| Compound | Space group | experimental value | Functional | ΔEf [eV atom⁻¹] |
|---|---|---|---|---|
| O3 Pb2 | P21/c | formation enthalpy = -491.7 kJ/mol (298 K) | r²SCAN | -1.10 |